DFT results

Compound, Symmetry, Method, Cell volume (Z = 2) [Å³]
YSc2In2N5, Immm, SevenNet-0 (machine-learned potential), 256.4